When MgCdIn3AlO8 (space group R3m) is calculated with MACE-MPA-0 (machine-learned potential), the unit cell volume (hexagonal axes) is 543.1 Å³ and the number of formula units Z is 3.
When Sr4FeO6 (space group R-3c) is calculated with DFT-r2SCAN, the unit cell volume (hexagonal axes) is 959.6 Å³, the number of atoms in the cell is 66 and the volume per atom is 14.54 Å³.
When Ag2In3Bi (space group Fmm2) is calculated with DFT-r2SCAN, the unit cell volume is 569.8 Å³ and the number of formula units Z is 4.
When RuCoSi2 (space group P21) is calculated with SevenNet-l3i5 (machine-learned potential), the unit cell volume is 97.25 Å³ and the number of formula units Z is 2.
We ran PET-OMAD-S (machine-learned potential) on delta′-NbN (space group P63/mmc) and found that its unit cell volume (4 atoms) is 41.80 Å³.
When Ni3As2 (space group C2/m) is calculated with DFT-r2SCAN, the unit cell volume is 260.2 Å³ and the number of atoms in the cell is 20.
We ran r2SCAN+rVV10 on ThZr2Te6 (space group R-3) and found that its unit cell volume (hexagonal axes) is 919.3 Å³, its number of formula units Z is 3 and its volume per atom is 34.05 Å³.
When Ba4ZnO (space group Cmcm) is calculated with DFT-r2SCAN, the unit cell volume is 1082 Å³ and the number of formula units Z is 4.
When LiBiSe2 (space group P3m1) is calculated with DFT-r2SCAN, the unit cell volume is 106.4 Å³ and the number of atoms in the cell is 4.
We ran r2SCAN+rVV10 on SiTeSe (space group R-3m) and found that its unit cell volume (hexagonal axes, Z = 6) is 443.5 Å³ and its volume per atom is 24.64 Å³.
We ran DFT-PBEsol on SrCaZn2Cl8 (space group I-4) and found that its unit cell volume is 567.2 Å³ and its number of atoms in the cell is 24.
When PdAs2 (space group Pa-3) is calculated with DFT-r2SCAN, the unit cell volume is 219.1 Å³, the number of formula units Z is 4 and the volume per atom is 18.26 Å³.
When 3C-SiC is calculated with PET-MAD-S 1.6 (machine-learned potential), the unit cell volume (Z = 4) is 82.78 Å³.
When Ca2MgRu2 (space group Immm) is calculated with DFT-PBEsol, the unit cell volume is 213.3 Å³ and the number of formula units Z is 2.
We ran DFT-r2SCAN on TiAl3-type VPd3 and found that its unit cell volume (Z = 2) is 115.9 Å³.
We ran r2SCAN+U on GdFeO3-type LaTiO3 and found that its unit cell volume (20 atoms) is 252.2 Å³.
We ran DFT-PBEsol on CsKClI (space group R3m) and found that its unit cell volume (hexagonal axes) is 500.5 Å³ and its number of formula units Z is 3.
When La8Ge5As (space group I-4) is calculated with DFT-r2SCAN, the unit cell volume (28 atoms) is 821.8 Å³ and the volume per atom is 29.35 Å³.
When ZrC2 (space group P6/mmm) is calculated with WC, the unit cell volume is 28.67 Å³ and the number of atoms in the cell is 3.
When ThIr2P2 (space group P3121) is calculated with DFT-r2SCAN, the unit cell volume (15 atoms) is 278.2 Å³ and the volume per atom is 18.55 Å³.
When V5W2Os (space group Amm2) is calculated with DFT-r2SCAN, the unit cell volume is 454.4 Å³, the number of atoms in the cell is 32 and the volume per atom is 14.20 Å³.
When NbWMo2 (space group P4/mmm) is calculated with DFT-r2SCAN, the unit cell volume (4 atoms) is 64.77 Å³ and the volume per atom is 16.19 Å³.
When NbAs (space group P63/mmc) is calculated with PET-OMAD-S (machine-learned potential), the unit cell volume (4 atoms) is 69.09 Å³ and the volume per atom is 17.27 Å³.
When Li2Zn3Al (space group R-3m) is calculated with DFT-r2SCAN, the unit cell volume (hexagonal axes) is 284.5 Å³ and the number of atoms in the cell is 18.